Simulation summary

monoclinic La3Pt4Ge6 (space group P2_1/m) was studied in r²SCAN, where its states at Fermi level with spin-orbit coupling equals 0.36 per eV per atom.
orthorhombic La2Ni2Ag (space group Cmmm) was studied in r²SCAN, where its elastic constant (C44) equals 17.3 GPa, its elastic constant (C55) equals 16.8 GPa and its elastic constant (C66) equals 16.4 GPa.